DFT results

Formula	Symmetry	Functional	Remark	Result
monoclinic Cd2Zn6SeSTe6	Cm	DFT-PBEsol	-	cell volume V (32 atoms) 881.4 Å³
trigonal Sr2Mg4SbAs3	P-3m1	r2SCAN+rVV10	-	cell volume V 522.0 Å³; number of formula units Z 2; volume per atom 26.10 Å³
LiScCoSb	F-43m	DFT-r2SCAN	-	volume of the unit cell (Z = 4) 240.0 Å³
cubic Ge7C	P-43m	GFN1-xTB (tight binding)	-	volume of the conventional unit cell 170.1 Å³; number of formula units Z 1
orthorhombic Mn2Co3Zn3	Pmmm	DFT-r2SCAN	-	cell volume 99.36 Å³; number of formula units Z 1
rhombohedral Sn2PbSi	R3m	PET-OMat-S (machine-learned potential)	-	unit cell volume (hexagonal axes, Z = 3) 407.5 Å³; volume per atom 33.95 Å³
monoclinic ZrPtS2Te2	Cm	DFT-PBEsol	-	volume of the unit cell (24 atoms) 569.1 Å³
triclinic La4Co3NiO10	P-1	DFT-r2SCAN	-	volume of the conventional unit cell (Z = 1) 230.3 Å³
orthorhombic SbNbO4	Cmmm	PET-OMat-S (machine-learned potential)	-	unit cell volume 166.9 Å³; number of atoms in the cell 12
PbTeO3	P41	r2SCAN+rVV10	-	unit-cell volume (Z = 4) 334.2 Å³
rhombohedral CaP2Cr2O8	R-3	PBE+U	-	conventional cell volume (hexagonal axes, Z = 3) 451.2 Å³
rhombohedral InSnO2	R-3m	DFT-r2SCAN	-	unit cell volume (hexagonal axes, 12 atoms) 189.3 Å³
monoclinic LaCuSnS3	P21/m	DFT-HSE06	doubtful: this method may have relaxed the cell to another structure than the given one	volume of the conventional unit cell (12 atoms) 297.8 Å³; volume per atom 24.82 Å³
rhombohedral BaIr2Cu	R3m	r2SCAN+rVV10	-	unit cell volume (hexagonal axes) 268.8 Å³; number of atoms in the cell 12; volume per atom 22.40 Å³
orthorhombic YPb	Cmcm	DFT-HSE06	-	unit cell volume (Z = 4) 231.2 Å³
tetragonal Na4SiO4	P-421c	DFT-r2SCAN	-	volume of the conventional unit cell (18 atoms) 220.0 Å³; volume per atom 12.22 Å³